Simulation summary

Q: What does RPBE give for LaAg2Cd8Tl (210) (I4_1/amd) (slab: large) (remark: relaxed again to a volume 9% larger than its try's)?
A: The RPBE adsorption energy of H is 0.04 eV, the ΔE_ads(CO) at the RPBE level is -0.59 eV and the energy of adsorption of H minus that of CO using the Hammer–Hansen–Nørskov revised PBE (RPBE) functional is 0.63 eV.

Task: estimate the RPBE result for NiPt3Si4 (012) (P2_1/m).
Answer: RPBE adsorption energy of H -0.638 eV, ΔE_ads(CO) at the RPBE level -0.53 eV and energy of adsorption of H minus that of CO using the Hammer–Hansen–Nørskov revised PBE (RPBE) functional -0.11 eV